First-principles data

1. Ti3CN2 (P4/nmm): PBEsol+DMFT γ_el 5.598 mJ/(mol K²)